| Crystal | Symmetry | Case | Theory | Average sphere-integrated spin moment magnitude per Cr atom [μ_B] | Average sphere-integrated spin moment magnitude per W atom [μ_B] |
|---|---|---|---|---|---|
| W0.25Cr0.75 | Im-3m | random alloy | DFT (r2SCAN) | 2.21 | 0.65 |